Computed values

* B$_{4}$HTi$_{3}$ [R$\bar{3}$m]: r²SCAN (remark: the magnetic order is undecided) total magnetic moment 0.22 μB per formula unit
* barium aluminum osmium oxide (Ba$_{2}$AlOsO$_{6}$) [Fm$\bar{3}$m]: r²SCAN net moment per formula unit 0.00 μB
* holmium magnesium germanide (HoMgGe) [P$\bar{6}$2m]: r²SCAN (remark: 4f moments left out) magnetic moment per formula unit 0.88 μB
* AlMn$_{5}$Si$_{2}$ [I4/mmm]: GGA-PBEsol (remark: another spin order may be lower) total spin moment 5.18 μB/formula unit
* lithium nickel fluoride (LiNi$_{2}$F$_{5}$) [I4$_{1}$/amd]: r2SCAN+U magnetic moment 0.00 μB per formula unit
* trirutile-type F$_{6}$Li$_{2}$Mo: r²SCAN (remark: the magnetic order is undecided) total spin moment 2.00 μB/formula unit
* ThCr2Si2-type Co$_{2}$Si$_{2}$Sr [I4/mmm]: GGA-PBEsol magnetic moment 0.00 μB per formula unit
* Mn6Fe7 [I4/mmm]: r²SCAN magnetic moment 0.00 μB/formula unit
* lithium cadmium indium selenide (LiCd$_{2}$InSe$_{4}$) [Pmn2$_{1}$]: r²SCAN total spin moment per formula unit 0.00 μB
* yttrium molybdenum selenide (YMoSe$_{3}$) [R32]: r2SCAN+rVV10 magnetic moment 0.00 μB per formula unit
* intermetallic Fe$_{5}$Pd$_{4}$Pt [P4/mmm]: optB88-vdW (remark: another spin order may be lower) magnetic moment 16.21 μB per formula unit
* TiV3O9 [C2/m]: HSE (remark: the magnetic order is undecided) total magnetic moment 1.00 μB per formula unit
* intermetallic VCr [Pm$\bar{3}$m]: GGA-PBEsol net magnetic moment 0.00 μB per formula unit
* Al$_{2}$CO [Pna2$_{1}$]: r²SCAN total spin moment 0.00 μB/formula unit
* lithium strontium arsenide (LiSrAs) [P$\bar{6}$2m]: r²SCAN magnetic moment 0.00 μB per formula unit
* trirutile-type NiO$_{6}$Ta$_{2}$: rMGGAC (remark: other calculations of this phase find no net moment) total spin moment per formula unit 2.00 μB
* VSn2S6 [C2/m]: HSE06+D3(BJ) (remark: another spin order may be lower) total magnetic moment per formula unit 1.00 μB
* FePd3Cu [C2/m]: r²SCAN (remark: another spin order may be lower) net magnetic moment 3.81 μB per formula unit
* CuGeF6 [P-1]: PBE0-1/3 (remark: other calculations of this phase find no net moment) net moment 1.00 μB/formula unit
* strontium carbide (Sr$_{2}$C$_{3}$) [I$\bar{4}$3d]: r²SCAN total magnetic moment 0.00 μB per formula unit
* defect chalcopyrite Al$_{2}$Te$_{4}$Zn: r²SCAN net magnetic moment 0.00 μB per formula unit
* MnGa4 [Im-3m]: HSEsol (remark: in its own antiferromagnetic order) magnetic moment per formula unit 0.00 μB
* NaTlIn2Se4 [I422]: r2SCAN+rVV10 net magnetic moment 0.00 μB per formula unit
* Ac$_{8}$Co$_{7}$O$_{24}$Te [R$\bar{3}$]: r2SCAN+U net magnetic moment 17.00 μB/formula unit